We ran RPBE on rock-salt magnesium sulfide (-1% biaxial strain in the (001) plane) and found that its hole effective mass (harmonic mean over directions) is 0.514 m_e, its strain energy Es is 1.758 meV per atom and its avg. in-plane stress (+ = tension) is -1.524 GPa.
We ran r2SCAN meta-GGA on ordered Mg0.25Zn0.75S0.25Se0.75 (Pm) and found that its hole effective mass (harmonic mean over directions) is 0.377 m_e.
We ran GGA-PBE on HfSiO4 (I41/amd) and found that its hole effective mass (harmonic mean over directions) is 2.332 m_e.
When ordered SrTe0.25S0.75 (Pm-3m) is calculated with SCAN, the hole effective mass (harmonic mean over directions) is 0.466 m_e, the ω_max(Γ) of the simulation cell is 187.7 cm-1 and the energy relative to the composition-weighted average of SrS and SrTe in their Fm-3m forms is 87.62 meV per atom.